- CaBiAsO$_6$ (space group No. 149): DFT (r2SCAN) unit-cell volume (9 atoms) 117.9 Å³
- MnFe$_2$Co$_4$Pd$_2$ (space group No. 156): DFT-PBEsol unit cell volume (9 atoms) 104.6 Å³, volume per atom 11.63 Å³
- K2SiP2 (space group Ibam): DFT-PBEsol unit cell volume 531.1 Å³, number of atoms in the cell 20
- Ca3MnS4 (space group R-3m): DFT (r2SCAN) cell volume (hexagonal axes, 24 atoms) 518.4 Å³
- Ta5Ge3 (space group I4/mcm): DFT (r2SCAN) unit cell volume 527.0 Å³, number of formula units Z 4
- LiLaGe (space group No. 186): DFT (r2SCAN) unit cell volume (6 atoms) 141.6 Å³
- SrCaSn$_4$Se$_6$ (space group No. 12): DFT-PBEsol unit cell volume 648.6 Å³, number of formula units Z 2
- C15 TaV$_2$ (space group No. 227): r²SCAN+SOC unit-cell volume 357.0 Å³, number of formula units Z 8